According to r²SCAN with HSE06 band edges, O vacancy in MgCoBO4 (Pnma) (site 4c at 0.05 0.25 0.74) has a ZPL (h⁺ capture at q = 0) of 2.54 eV, a Franck–Condon shift for hole capture at charge 0 of 0.68 eV, an average phonon energy for hole capture in charge state 0 of 66 meV, a lower bound on the electron–phonon coupling strength (Huang–Rhys S) for hole capture at defect charge 0 of 10.3 and a PL peak position for radiative hole capture by the 0 charge state of 1.86 eV.

According to r²SCAN with HSE06 band edges, N_{O} in CaP2O6 (Cc, No. 9) (site 4a at 0.11 0.1 0.54) has a zero-phonon transition energy for electron capture by the q = 0 defect of 5.03 eV, a Franck-Condon shift d_FC for capture of an electron by a center of charge 0 of 1.36 eV, a mean energy of the phonons coupled to electron capture by a center of charge 0 of 91 meV, a Huang–Rhys factor (lower bound) for electron capture in the 0 charge state of 14.8, a classical CC-diagram barrier to nonradiative electron trapping by a defect of charge 0 of 2.49 eV and a peak photon energy emitted if electron capture by the 0 charge state is radiative of 3.68 eV.

According to r²SCAN with HSE06 band edges, Lu_{i} in Lu6WO12 (lutetium tungsten oxide) (R-3, No. 148) has a ZPL (h⁺ capture at q = +2) of 2.86 eV, a Franck–Condon shift for hole capture at charge +2 of 0.99 eV, a PL peak position for radiative hole capture by the +2 charge state of 1.87 eV and an emission bandwidth at 300 K for hole capture by a center of charge +2 of 0.65 eV.

According to r²SCAN with HSE06 band edges, substitutional vanadium on the W site in Ba2SrWO6 (barium strontium tungsten oxide) (R-3, No. 148) has a zero-phonon transition energy for electron capture by the q = 0 defect of 2.97 eV, a Franck-Condon shift d_FC for capture of an electron by a center of charge 0 of 1.59 eV, a mean energy of the phonons coupled to electron capture by a center of charge 0 of 54 meV, a Huang–Rhys factor (lower bound) for electron capture in the 0 charge state of 29.5, a classical CC-diagram barrier to nonradiative electron trapping by a defect of charge 0 of 0.30 eV and a peak photon energy emitted if electron capture by the 0 charge state is radiative of 1.37 eV.